Formula & Symmetry & Theory & Calculated excess of the least direct gap over the band gap in GLLB-SC [eV] \\
\hline
tetragonal thallium indium telluride & I4/mcm & GLLB-SC & 0.29 \\
chalcopyrite cadmium germanium diphosphide & - & GLLB-SC & 0.00 \\